Simulation summary

Calculations on hole transport in AgInTeS4 (Imma) with HSE06 + spin-orbit coupling yield a Seebeck coefficient at 900 K (doping 1e+18 per cm³) of 592 μV/K, a Seebeck coefficient at 900 K (doping 1e+19 per cm³) of 586 μV/K, a Seebeck coefficient at 900 K (doping 1e+20 per cm³) of 390 μV/K and a Seebeck coefficient at 900 K (doping 1e+21 per cm³) of 190 μV/K.
With DFT (r2SCAN), we obtain for ScP3O9 (Cc) (temp. 300 K) an isochoric heat capacity of 1.94 MJ/(m³ K).
With DFT (r2SCAN), we obtain for Ag3Ga2Al2 intermetallic (C2/m) a states at the Fermi level of 0.21 per eV per atom.
With DFT (r2SCAN), we obtain for rhombohedral Ni3C (temp. 600 K) (remark: metallic, and in good metals electrons carry most of the heat; by r2SCAN, their part is 26 W/(m K) at 300 K; the lattice part leaves out scattering by electrons, so may be too high) a lattice thermal conductivity of 3.2 W/(m K), an isotopically pure lattice thermal conductivity of 3.2 W/(m K), a lattice thermal conductivity in 100 nm grains of 2.9 W/(m K), a lattice thermal diffusivity of 0.79 mm²/s, an isochoric heat capacity of 4.07 MJ/(m³ K) and a heat capacity weighted anharmonic linewidth percent of frequency of 3.0.